ZrNbW4Cr2N4 (I4mm) by PBEsol+DMFT → Sommerfeld coefficient 12.11 mJ/(mol K²)
Nb2IrAl3 (P6_3/mmc) by PBEsol+DMFT → Sommerfeld coefficient 8.184 mJ/(mol K²)
HfZrMoTe6 (P3m1) by PBEsol+DMFT → Sommerfeld coefficient 8.874 mJ/(mol K²)
ScNiO3 (R3c) by PBEsol+DMFT → Sommerfeld coefficient 16.470 mJ/(mol K²)
MoRh2Cu (I4/mmm) by PBEsol+DMFT → Sommerfeld coefficient 5.592 mJ/(mol K²)
MgNbAl4 (F-43m) by PBEsol+DMFT → Sommerfeld coefficient 10.722 mJ/(mol K²)
CoNi2Ga (P4/mmm) by PBEsol+DMFT → Sommerfeld coefficient 44.68 mJ/(mol K²)
corundum-type V2O3 (R-3c) by PBEsol+DMFT → Sommerfeld coefficient 77.25 mJ/(mol K²)
TiNbZn4 (F-43m), -3% isotropic strain within the (001) plane by PBEsol+DMFT → Sommerfeld coefficient 19.332 mJ/(mol K²)
IrCo2NiGa4 (R-3m), (11-20) surface plane, 6.2 Å thick by PBEsol+DMFT → Sommerfeld coefficient 24.760 mJ/(mol K²)
Ni3Cu (R-3m), (11-20) surface plane, 3.7 Å thick by PBEsol+DMFT → Sommerfeld coefficient 131.52 mJ/(mol K²)
CoNiAgCu (Pmm2) by PBEsol+DMFT → Sommerfeld coefficient 98.72 mJ/(mol K²)
HNiO2 (Pmn21) by PBEsol+DMFT → Sommerfeld coefficient 12.252 mJ/(mol K²)
CoCu2In3 (P-3m1) by PBEsol+DMFT → Sommerfeld coefficient 6.240 mJ/(mol K²)
RuFe2ZnC (P4/mmm), under uniaxial strain of +1.2% in the [001] direction by PBEsol+DMFT → Sommerfeld coefficient 82.25 mJ/(mol K²)
HfCrP, (001)-oriented film, roughly 8 angstroms thick by PBEsol+DMFT → Sommerfeld coefficient 7.038 mJ/(mol K²)
HfNbZn6 (P4/mmm) by PBEsol+DMFT → Sommerfeld coefficient 9.528 mJ/(mol K²)
Au2PdSn (R3m), constrained to the Au2CuSn lattice by PBEsol+DMFT → Sommerfeld coefficient 3.468 mJ/(mol K²)
Mg4Rh2PtAu (R-3m), (10-10) surface plane, 3.8 Å thick by PBEsol+DMFT → Sommerfeld coefficient 8.176 mJ/(mol K²)
CoAl6Ge2 (P-6), under uniaxial strain of -4.5% in the [11-20] direction by PBEsol+DMFT → Sommerfeld coefficient 8.640 mJ/(mol K²)
In2CuGa3O6 (C2/m) by PBEsol+DMFT → Sommerfeld coefficient 9.13 mJ/(mol K²)
TiAs (P4/nmm) by PBEsol+DMFT → Sommerfeld coefficient 3.586 mJ/(mol K²)
Ru2CoAl3 (P4/mmm) by PBEsol+DMFT → Sommerfeld coefficient 11.550 mJ/(mol K²)
WCo4Cu (F-43m) by PBEsol+DMFT → Sommerfeld coefficient 20.262 mJ/(mol K²)
MgScNi4 (F-43m) by PBEsol+DMFT → Sommerfeld coefficient 12.186 mJ/(mol K²)
BaRh3Zn2 (P6/mmm) by PBEsol+DMFT → Sommerfeld coefficient 12.708 mJ/(mol K²)
La2FeGaC (P4/mmm) by PBEsol+DMFT → Sommerfeld coefficient 17.170 mJ/(mol K²)
IrCu2Ni (I4/mmm), -1.6% isotropic strain within the (100) plane by PBEsol+DMFT → Sommerfeld coefficient 21.920 mJ/(mol K²)
ScTiP2 (R-3m) by PBEsol+DMFT → Sommerfeld coefficient 5.848 mJ/(mol K²)
V4SiSe8 (F-43m), (001) surface plane, 5.0 Å thick by PBEsol+DMFT → Sommerfeld coefficient 126.01 mJ/(mol K²)
Ru2IrO6 (P-3m1), +0.8% isotropic strain within the (0001) plane by PBEsol+DMFT → Sommerfeld coefficient 9.702 mJ/(mol K²)
SnFe3Ge2 (P6/mmm), under uniaxial strain of -1% in the [11-20] direction by PBEsol+DMFT → Sommerfeld coefficient 136.44 mJ/(mol K²)